Simulation summary

We ran r2SCAN+U on trigonal CoPtIrO₆ [P3̄1c] and found that its unit cell volume (Z = 2) is 196.0 Å³ and its volume per atom is 10.89 Å³.